{"formula": "trigonal Rb2NaRhBr6", "sg": "P-3m1, No. 164", "xc": "optB88-vdW", "unit cell volume [Å³]": 321.4, "number of atoms in the cell": 10, "volume per atom [Å³]": 32.14}
{"formula": "tetragonal ThOs2P2", "sg": "I4/mmm, No. 139", "xc": "r²SCAN+rVV10", "unit cell volume [Å³]": 171.9, "number of formula units Z": 2}
{"formula": "tetragonal TlCuWS4", "sg": "I-4, No. 82", "xc": "r²SCAN+rVV10", "volume of the conventional unit cell (Z = 2) [Å³]": 333.3, "volume per atom [Å³]": 23.81}
{"formula": "trigonal Ge3SiO8", "sg": "P3_2, No. 145", "xc": "r²SCAN", "unit cell volume [Å³]": 479.9, "number of formula units Z": 3, "volume per atom [Å³]": 13.33}
{"formula": "tetragonal BaCu2Bi2", "sg": "P4/nmm, No. 129", "xc": "PET-OMat-S (machine-learned potential)", "volume of the unit cell [Å³]": 262.8, "number of atoms in the cell": 10}
{"formula": "monoclinic NaLiV2Se3S", "sg": "C2/m, No. 12", "xc": "r²SCAN+D3(BJ)", "volume of the unit cell [Å³]": 539.9, "number of atoms in the cell": 32}
{"formula": "cubic Pd2CuGe", "sg": "Fm-3m, No. 225", "xc": "r²SCAN", "cell volume [Å³]": 222.8, "number of atoms in the cell": 16}
{"formula": "orthorhombic Ba2AgAu6", "sg": "Amm2, No. 38", "xc": "r²SCAN", "unit cell volume (36 atoms) [Å³]": 916.9}
{"formula": "orthorhombic BaLaPt10", "sg": "Pmmm, No. 47", "xc": "r²SCAN", "cell volume [Å³]": 228.4, "number of atoms in the cell": 12, "volume per atom [Å³]": 19.03}
{"formula": "orthorhombic Ge2SSe", "sg": "Amm2, No. 38", "xc": "rev-vdW-DF2", "unit cell volume [Å³]": 172.8, "number of formula units Z": 2, "volume per atom [Å³]": 21.60}
{"formula": "Zr4Ag", "sg": "I4/mmm", "xc": "HSE", "unit cell volume [Å³]": 220.6, "number of atoms in the cell": 10, "volume per atom [Å³]": 22.06}
{"formula": "monoclinic Y3Sc4N7", "sg": "Cm, No. 8", "xc": "PET-OMAD-S (machine-learned potential)", "volume of the unit cell (28 atoms) [Å³]": 350.5}
{"formula": "mohite (dicopper tin trisulfide)", "xc": "SCAN", "unit-cell volume (Z = 4) [Å³]": 476.6}
{"formula": "RbAgSe", "sg": "P63/mmc", "xc": "GGA-PBE", "conventional cell volume [Å³]": 185.9, "number of formula units Z": 2}
{"formula": "trigonal ScAgSe2", "sg": "P3m1, No. 156", "xc": "HSE", "unit cell volume (4 atoms) [Å³]": 95.92}
{"formula": "CsCl-type YAl", "xc": "HSE", "volume of the unit cell (Z = 1) [Å³]": 46.43}
{"formula": "monoclinic MgHgZn2Se2S2", "sg": "Cm, No. 8", "xc": "r²SCAN+D4", "unit cell volume [Å³]": 371.1, "number of formula units Z": 2, "volume per atom [Å³]": 23.20}
{"formula": "cubic Rb2LiAlCl6", "sg": "Fm-3m, No. 225", "xc": "r²SCAN+rVV10", "unit cell volume [Å³]": 936.4, "number of formula units Z": 4}
{"formula": "rhombohedral Mn2GeTcO6", "sg": "R3, No. 146", "xc": "r²SCAN+U", "volume of the unit cell (hexagonal axes) [Å³]": 327.3, "number of formula units Z": 3, "volume per atom [Å³]": 10.91}
{"formula": "monoclinic CuInGeSe4", "sg": "C2, No. 5", "xc": "r²SCAN", "unit cell volume (14 atoms) [Å³]": 360.4}
{"formula": "monoclinic YLu3O6", "sg": "Cm, No. 8", "xc": "GGA-PBEsol", "cell volume V (Z = 2) [Å³]": 253.7}
{"formula": "trigonal NbMo3Se7Te", "sg": "P3m1, No. 156", "xc": "GFN1-xTB (tight binding)", "unit cell volume (12 atoms) [Å³]": 231.1, "volume per atom [Å³]": 19.26}
{"formula": "Hf2ZrCN2", "sg": "Immm", "xc": "PET-OMat-S (machine-learned potential)", "unit-cell volume [Å³]": 145.5, "number of formula units Z": 2}
{"formula": "tetragonal ZnSb2", "sg": "P4_12_12, No. 92", "xc": "r²SCAN", "cell volume (Z = 8) [Å³]": 747.8, "volume per atom [Å³]": 31.16}